Q: What does r2SCAN meta-GGA give for rhombohedral Sn₂Ge₅Te₇ in No. 166 (uniaxial strain ∥ [0001]: -2%)?
A: The E(ε) − E(0) is 2.440 meV atom⁻¹ and the uniaxial stress (+ tensile, − compressive) is -1.343 GPa.

Q: What does vdW-DF-cx give for tetragonal ordered Hg₀.₈Zn₀.₂S in No. 119 (uniaxial strain ∥ [100]: +0.5%)?
A: The E(ε) − E(0) is 0.076 meV atom⁻¹ and the uniaxial stress (+ tensile, − compressive) is 0.202 GPa.

Task: estimate the PET-MAD-S 1.6 (machine-learned potential) result for cubic SrPdF₆ in No. 225 (biaxially strained by +3% in the (001) plane).
Answer: E(ε) − E(0) 13.39 meV atom⁻¹ and average in-plane stress (σ_xx + σ_yy)/2 (tensile > 0) 3.265 GPa

Q: What does HSE06 hybrid DFT give for Si5C3Ge2 in I-4m2 (+0.8% biaxial strain in the (001) plane) (remark: doubtful)?
A: The E(ε) − E(0) is 0.882 meV atom⁻¹.

Task: estimate the PET-OMat-S (machine-learned potential) result for A15 V₃Ir in No. 223 (+2.25% shear deformation between [001] and [110]).
Answer: E(ε) − E(0) 2.070 meV atom⁻¹ and shearing stress 2.186 GPa

Task: estimate the DFT (PBEsol) result for orthorhombic GaVO₄ (gallium orthovanadate) in No. 63 (uniaxial [100] strain of +1.5%, laterally clamped).
Answer: E(ε) − E(0) 1.823 meV atom⁻¹ and uniaxial stress (+ tensile, − compressive) 3.821 GPa

Q: What does HSE06 hybrid DFT give for tetragonal rutile tin(IV) oxide (+2.25% shear deformation between [110] and [001])?
A: The E(ε) − E(0) is 1.917 meV atom⁻¹ and the shearing stress is 2.269 GPa.

Q: What does DFT (PBEsol) give for orthorhombic BaHgSe₂ in No. 38 (uniaxial [100] strain of +2%, laterally clamped)?
A: The E(ε) − E(0) is 2.397 meV atom⁻¹ and the uniaxial stress (+ tensile, − compressive) is 1.250 GPa.

Task: estimate the DFT (PBEsol) result for beta-cristobalite-type germanium(IV) oxide in No. 122 (uniaxial strain ∥ [001]: +1.2%).
Answer: E(ε) − E(0) 0.192 meV atom⁻¹ and uniaxial stress (+ tensile, − compressive) 0.355 GPa

Task: estimate the PET-OMat-S (machine-learned potential) result for Ba2IrO4 in I4/mmm (+1% biaxial strain in the (001) plane).
Answer: E(ε) − E(0) 2.135 meV atom⁻¹ and average in-plane stress (σ_xx + σ_yy)/2 (tensile > 0) 2.035 GPa

Q: What does PET-OMat-S (machine-learned potential) give for cubic BaFeO₃ in No. 221 (under biaxial strain of -2.25% in the (001) plane, other dimensions fixed)?
A: The E(ε) − E(0) is 12.42 meV atom⁻¹ and the average in-plane stress (σ_xx + σ_yy)/2 (tensile > 0) is -7.108 GPa.

Task: estimate the PET-OMat-S (machine-learned potential) result for cubic Y₂C₃ (diyttrium tricarbide) in No. 220 (uniaxial strain ∥ [001]: +0.8%).
Answer: E(ε) − E(0) 0.594 meV atom⁻¹ and uniaxial stress (+ tensile, − compressive) 1.642 GPa

Q: What does PET-OMat-S (machine-learned potential) give for monoclinic ordered BaSn₀.₇₅Ge₂.₂₅ in No. 8 (uniaxial [001] strain of +1.6%, laterally clamped)?
A: The E(ε) − E(0) is 1.383 meV atom⁻¹ and the uniaxial stress (+ tensile, − compressive) is 1.010 GPa.

Task: estimate the SG4 result for AgZnNbO4 in I-4 (+1.5% biaxial strain in the (001) plane).
Answer: E(ε) − E(0) 0.582 meV atom⁻¹ and average in-plane stress (σ_xx + σ_yy)/2 (tensile > 0) 0.478 GPa

Q: What does OFR2 give for tetragonal SrPbMo₂O₈ in No. 82 (uniaxial strain ∥ [001]: +0.8%)?
A: The E(ε) − E(0) is 0.162 meV atom⁻¹ and the uniaxial stress (+ tensile, − compressive) is 0.576 GPa.

Q: What does r2SCAN meta-GGA give for orthorhombic InAl₂B₂N₅ in No. 44 (uniaxial strain ∥ [001]: +1.5%)?
A: The E(ε) − E(0) is 2.325 meV atom⁻¹ and the uniaxial stress (+ tensile, − compressive) is 5.464 GPa.

Q: What does SevenNet-l3i5 (machine-learned potential) give for cubic Pb₂SnTiO₆ in No. 225 (under biaxial strain of +2.25% in the (001) plane, other dimensions fixed)?
A: The E(ε) − E(0) is 14.55 meV atom⁻¹ and the average in-plane stress (σ_xx + σ_yy)/2 (tensile > 0) is 7.354 GPa.

Task: estimate the r2SCAN+SOC result for trigonal BaZnO₂ (barium zinc oxide) in No. 152 (uniaxial [0001] strain of -3.6%, laterally clamped).
Answer: E(ε) − E(0) 9.612 meV atom⁻¹ and uniaxial stress (+ tensile, − compressive) -5.228 GPa

Q: What does PET-MAD-S 1.6 (machine-learned potential) give for BaSnF6 in Fm-3m (-1.6% biaxial strain in the (001) plane)?
A: The E(ε) − E(0) is 4.336 meV atom⁻¹ and the average in-plane stress (σ_xx + σ_yy)/2 (tensile > 0) is -1.929 GPa.

Task: estimate the PET-OMat-S (machine-learned potential) result for trigonal VWCN in No. 156 (uniaxial strain ∥ [112̄0]: +1.6%).
Answer: E(ε) − E(0) 4.363 meV atom⁻¹ and uniaxial stress (+ tensile, − compressive) 9.038 GPa

Task: estimate the r2SCAN+D4 result for CuInSiS4 in I-4 (+1% biaxial strain in the (001) plane).
Answer: E(ε) − E(0) 0.578 meV atom⁻¹ and average in-plane stress (σ_xx + σ_yy)/2 (tensile > 0) 0.428 GPa

Task: estimate the SevenNet-0 (machine-learned potential) result for In4NAs3 in Pmm2 (+1.5% biaxial strain in the (001) plane, other dimensions held).
Answer: E(ε) − E(0) 3.836 meV atom⁻¹ and average in-plane stress (σ_xx + σ_yy)/2 (tensile > 0) 1.547 GPa

Task: estimate the PET-OMAD-S (machine-learned potential) result for hexagonal MoN (molybdenum mononitride) in No. 194 (biaxially strained by -1.2% in the (101̄0) plane).
Answer: E(ε) − E(0) 5.259 meV atom⁻¹ and average in-plane stress (σ_xx + σ_yy)/2 (tensile > 0) -7.416 GPa

Q: What does PET-OMAD-S (machine-learned potential) give for CrB-type VB in Cmcm (-0.8% uniaxial strain along [010])?
A: The E(ε) − E(0) is 0.943 meV atom⁻¹ and the uniaxial stress (+ tensile, − compressive) is -4.404 GPa.

Task: estimate the PET-OMat-S (machine-learned potential) result for Nb4P5 in I4/m (+0.5% biaxial strain in the (001) plane).
Answer: E(ε) − E(0) 0.704 meV atom⁻¹ and average in-plane stress (σ_xx + σ_yy)/2 (tensile > 0) 1.263 GPa

Task: estimate the DFT-LDA result for orthorhombic Ga₂S₃ (digallium trisulfide) in No. 44 (biaxially strained by +1% in the (001) plane).
Answer: E(ε) − E(0) 0.818 meV atom⁻¹ and average in-plane stress (σ_xx + σ_yy)/2 (tensile > 0) 0.792 GPa

Task: estimate the DFT (PBEsol) result for monoclinic ordered Sn₀.₅Si₀.₅O₂ in No. 9 (+3% shear deformation between [001] and [010]).
Answer: E(ε) − E(0) 0.293 meV atom⁻¹ and shearing stress 0.205 GPa

Q: What does r2SCAN meta-GGA give for triclinic MgGaAlSeS₂Te in No. 1 (biaxially strained by +1.6% in the (001) plane)?
A: The E(ε) − E(0) is 1.777 meV atom⁻¹ and the average in-plane stress (σ_xx + σ_yy)/2 (tensile > 0) is 0.684 GPa.

Task: estimate the PET-OMat-S (machine-learned potential) result for cubic MoMnAs in No. 215 (uniaxial strain ∥ [110]: +0.75%).
Answer: E(ε) − E(0) 0.414 meV atom⁻¹ and uniaxial stress (+ tensile, − compressive) 1.145 GPa

Task: estimate the DFT-LDA result for tetragonal Sr₂IrH₅ in No. 107 (uniaxial [001] strain of +3.6%, laterally clamped).
Answer: E(ε) − E(0) 5.216 meV atom⁻¹ and uniaxial stress (+ tensile, − compressive) 3.488 GPa

Task: estimate the r2SCAN meta-GGA result for monoclinic Pt₂SnGeSe₂ in No. 4 (biaxially strained by -1.5% in the (001) plane).
Answer: E(ε) − E(0) 7.967 meV atom⁻¹ and average in-plane stress (σ_xx + σ_yy)/2 (tensile > 0) -4.313 GPa

Q: What does r2SCAN+rVV10 give for trigonal ordered In₀.₅Al₀.₅Sb in No. 156 (biaxially strained by -0.75% in the (0001) plane)?
A: The E(ε) − E(0) is 1.298 meV atom⁻¹ and the average in-plane stress (σ_xx + σ_yy)/2 (tensile > 0) is -0.862 GPa.